Formula & Space group & Case & Theory & Remark & Result \\
\hline
BiSc(BO₃)₂ & R3̄ & point defect F_O, in the growth that favours it most & r2SCAN with HSE06 band edges & further charges may be stable & energy of formation for net charge +1 with the electron chemical potential at the VBM -1.30 eV \\
Ba₂GdBiO₆ & C2/m & - & r²SCAN & - & 6s orbital population per Bi atom (occupied states) 1.0; occupied Bi 6s band centre relative to the VBM -8.16 eV; 6p orbital population per Bi atom (occupied states) 1.1; occupied Bi 6p band centre relative to the VBM -3.57 eV; 2p orbital population per O atom (occupied states) 5.1; occupied O 2p band centre relative to the VBM -1.41 eV \\